{"compound": "MgLi3", "space_group": "Pm-3m, cubic", "method": "r2SCAN meta-GGA", "conventional cell volume (4 atoms) [Å³]": 81.24, "volume per atom [Å³]": 20.31}
{"compound": "InGa5P2Bi4", "space_group": "P3m1, trigonal", "method": "N12", "unit cell volume [Å³]": 344.5, "number of formula units Z": 1}
{"compound": "SmCOB", "space_group": "Cm, monoclinic", "method": "r²SCAN+rVV10", "unit cell volume [Å³]": 448.6, "number of atoms in the cell": 36, "volume per atom [Å³]": 12.46}
{"compound": "Ce2AtBr5", "space_group": "Pm, monoclinic", "method": "r²SCAN+U", "unit cell volume [Å³]": 281.8, "number of atoms in the cell": 8, "volume per atom [Å³]": 35.23}
{"compound": "ZrV2TaSi8", "space_group": "C222", "method": "PET-OMat-S (machine-learned potential)", "unit cell volume (Z = 2) [Å³]": 343.2}
{"compound": "half-Heusler lanthanum platinum bismuthide", "space_group": "F-43m, cubic", "method": "r2SCAN meta-GGA", "unit cell volume (Z = 4) [Å³]": 334.0}
{"compound": "K3NiH4Br", "space_group": "P4/nmm", "method": "r2SCAN meta-GGA", "unit-cell volume (Z = 2) [Å³]": 361.8}
{"compound": "stishovite (silica)", "method": "CHGNet 0.3.0 (machine-learned potential)", "volume of the conventional unit cell [Å³]": 48.22, "number of atoms in the cell": 6}
{"compound": "Mg4Al3O", "space_group": "R-3m, rhombohedral", "method": "r2SCAN meta-GGA", "unit cell volume (hexagonal axes) [Å³]": 793.4, "number of formula units Z": 6}
{"compound": "BaCo2Si2", "space_group": "Pnma, orthorhombic", "method": "r2SCAN meta-GGA", "unit cell volume [Å³]": 409.4, "number of atoms in the cell": 20}
{"compound": "Ag2CaCl4", "space_group": "C2/m", "method": "MACE-MPA-0 (machine-learned potential)", "unit-cell volume (Z = 2) [Å³]": 386.1, "volume per atom [Å³]": 27.58}
{"compound": "Ruddlesden-Popper Sr3Fe2O6", "space_group": "I4/mmm", "method": "GGA-PBEsol", "remark": "not the ground state", "conventional cell volume (Z = 2) [Å³]": 290.4}
{"compound": "niobium oxide dibromide", "space_group": "C2/m, monoclinic", "method": "SCAN+rVV10", "unit-cell volume [Å³]": 363.7, "number of atoms in the cell": 16, "volume per atom [Å³]": 22.73}
{"compound": "Ni5S8", "space_group": "F-43m, cubic", "method": "r2SCAN meta-GGA", "unit-cell volume (52 atoms) [Å³]": 825.8}
{"compound": "PbSi4C3Ge2", "space_group": "Cm", "method": "GGA-PBEsol", "cell volume V [Å³]": 303.1, "number of atoms in the cell": 20, "volume per atom [Å³]": 15.15}
{"compound": "Sc3CoIn3Ge2", "space_group": "P-62m", "method": "r2SCAN meta-GGA", "conventional cell volume [Å³]": 173.3, "number of atoms in the cell": 9, "volume per atom [Å³]": 19.26}
{"compound": "Cu7Sn3S10", "space_group": "C2", "method": "GGA-PBE", "unit cell volume (Z = 2) [Å³]": 810.0}
{"compound": "BeCdSi2P4", "space_group": "I-4, tetragonal", "method": "vdW-DF3-opt1", "volume of the unit cell [Å³]": 301.2, "number of formula units Z": 2}
{"compound": "Al3SbAs2", "space_group": "I-4m2", "method": "DFT-LDA", "cell volume V (Z = 2) [Å³]": 290.2, "volume per atom [Å³]": 24.19}
{"compound": "xenon dichloride", "space_group": "I4/mmm, tetragonal", "method": "DFT-LDA", "volume of the conventional unit cell (6 atoms) [Å³]": 212.1}
{"compound": "scandium monotelluride", "space_group": "P63/mmc, hexagonal", "method": "PET-OMat-S (machine-learned potential)", "volume of the unit cell (Z = 4) [Å³]": 205.1, "volume per atom [Å³]": 25.64}
{"compound": "HgGaTeI", "space_group": "P3m1, trigonal", "method": "rVV10", "unit cell volume (4 atoms) [Å³]": 138.5, "volume per atom [Å³]": 34.63}
{"compound": "alpha-sodium molybdate", "method": "r²SCAN+U", "cell volume [Å³]": 746.5, "number of atoms in the cell": 56}
{"compound": "CdZnS2", "space_group": "R3m, rhombohedral", "method": "GGA-PBEsol", "volume of the conventional unit cell (hexagonal axes, 12 atoms) [Å³]": 262.6, "volume per atom [Å³]": 21.88}